First-principles data

C6HBr2N3O6 in C2 by HSE06+D3 -> cell volume 520.9 Å³, number of atoms in the cell 36, volume per atom 14.47 Å³
Co23B6 in Fm-3m, cubic by r²SCAN -> unit cell volume (Z = 4) 1116 Å³
Sc6NiZn5 in Cmmm by r²SCAN -> unit cell volume (24 atoms) 430.9 Å³
ScBi2AlO6 in R3, rhombohedral by GGA-PBE -> unit cell volume (hexagonal axes, 30 atoms) 407.4 Å³
SbSe2 in C2, monoclinic by HSE06+D3 -> unit cell volume (24 atoms) 661.2 Å³
RbLi2YF6 in P4/mmm, tetragonal by r²SCAN -> cell volume (Z = 1) 112.6 Å³
HfSnSe2S2 in P1, triclinic by GGA-PBE -> volume of the conventional unit cell 272.9 Å³, number of atoms in the cell 12, volume per atom 22.74 Å³
Ca3ZnCoO6 in Cmcm, orthorhombic by r2SCAN+U -> volume of the conventional unit cell (Z = 4) 533.7 Å³
MoCr4Mg in F-43m, cubic by LDA -> conventional cell volume (Z = 4) 300.4 Å³
tin(IV) oxide in P21/c, monoclinic by GGA-PBEsol -> unit cell volume (Z = 8) 285.3 Å³
TlTaS3 in P63mc, hexagonal by r2SCAN+rVV10 -> volume of the conventional unit cell 244.3 Å³, number of formula units Z 2, volume per atom 24.43 Å³
ordered Mg0.5Zn0.5Se in P3m1, trigonal by r²SCAN -> volume of the conventional unit cell (4 atoms) 97.94 Å³
Cr2Ru2C in P63/mmc, hexagonal by r²SCAN -> unit cell volume (Z = 2) 112.0 Å³, volume per atom 11.20 Å³
W2MoReS8 in Pmm2, orthorhombic by r2SCAN+rVV10 -> unit-cell volume 216.7 Å³, number of atoms in the cell 12, volume per atom 18.06 Å³
ordered Sn0.25Ge0.625Si0.125 in P3m1, trigonal by LAK -> volume of the unit cell (8 atoms) 215.2 Å³
VCoRhGe in I-4m2, tetragonal by r²SCAN -> cell volume (Z = 2) 101.3 Å³
ordered TiIn0.8Al0.2 in P4/mmm, tetragonal by MACE-MPA-0 (machine-learned potential) -> unit cell volume 184.7 Å³, number of atoms in the cell 10
LaSb3 in Pm-3m, cubic by r2SCAN+rVV10 -> unit cell volume (4 atoms) 111.4 Å³
Pb4Hf3TeO13 in R3m, rhombohedral by r²SCAN -> volume of the unit cell (hexagonal axes, Z = 3) 918.5 Å³
Ba6N3HI2 in P-3m1, trigonal by r2SCAN+rVV10 -> cell volume V (12 atoms) 343.6 Å³, volume per atom 28.63 Å³
clausthalite (lead monoselenide) by GGA-PBEsol -> volume of the conventional unit cell 227.4 Å³, number of atoms in the cell 8
Tl2W3Te7I6 in P31m by r2SCAN+rVV10 -> unit cell volume (Z = 1) 704.0 Å³
NiCoSi in Pnma, orthorhombic by rVV10 -> volume of the unit cell 131.6 Å³, number of atoms in the cell 12, volume per atom 10.97 Å³
TlRuH2F8 in C2/m by r2SCAN+rVV10 -> unit cell volume 336.5 Å³, number of atoms in the cell 24